When Ti2CuAl (P4/mmm) is calculated with r2SCAN, the volume of the unit cell is 60.03 Å³ and the number of formula units Z is 1.
When YAgOSe (R-3m) is calculated with LDA, the volume of the unit cell (hexagonal axes) is 423.4 Å³, the number of formula units Z is 6 and the volume per atom is 17.64 Å³.
We ran PET-MAD-S 1.6+D3(BJ) (machine-learned potential) on C10H8BCl2N2 (P-1) and found that its volume of the unit cell (Z = 2) is 518.8 Å³.
We ran r2SCANh on Ag16MgBe7Ge8S32 (I-4) and found that its volume of the unit cell (Z = 2) is 2564 Å³.
When YRu2Si2 (Fmmm) is calculated with PBEsol (remark: doubtful: it relaxed to a cell whose proportions differ from the given one's by over 8%), the volume of the unit cell is 325.1 Å³ and the number of atoms in the cell is 20.
When BaAgCu2 (R-3m) is calculated with PET-OMat-S (machine-learned potential), the volume of the unit cell (hexagonal axes) is 289.9 Å³ and the number of atoms in the cell is 12.
When CdZnSe2 (P-4m2) is calculated with r2SCAN+rVV10, the volume of the unit cell is 101.0 Å³ and the number of atoms in the cell is 4.
We ran r2SCAN+rVV10 on Cu4MnTe4 (P-3m1) and found that its volume of the unit cell (Z = 1) is 199.3 Å³.
When Zn2GaBiO6 (R3) is calculated with HSE06, the volume of the unit cell (hexagonal axes, 30 atoms) is 329.5 Å³ and the volume per atom is 10.98 Å³.
When LiAl2In3S4Se4 (P-4) is calculated with PET-OMAD-S (machine-learned potential), the volume of the unit cell (14 atoms) is 341.3 Å³ and the volume per atom is 24.38 Å³.
When AlSe (C2/m) is calculated with SevenNet-l3i5+D3(BJ) (machine-learned potential), the volume of the unit cell (Z = 4) is 201.1 Å³.
We ran r2SCAN on CuIn2BiSe2 (I-4m2) and found that its volume of the unit cell is 346.3 Å³ and its number of formula units Z is 2.
When HfPdAl (F-43m) is calculated with SevenNet-l3i5 (machine-learned potential), the volume of the unit cell (Z = 4) is 234.5 Å³.
We ran r2SCAN on NaCaNbO4 (Cmcm) and found that its volume of the unit cell is 421.4 Å³, its number of formula units Z is 4 and its volume per atom is 15.05 Å³.
When HfAu2Zn8 (Immm) is calculated with r2SCAN, the volume of the unit cell is 351.3 Å³ and the number of formula units Z is 2.
We ran CHGNet 0.3.0 (machine-learned potential) on Ti4Cr (I4/m) and found that its volume of the unit cell is 158.8 Å³ and its number of formula units Z is 2.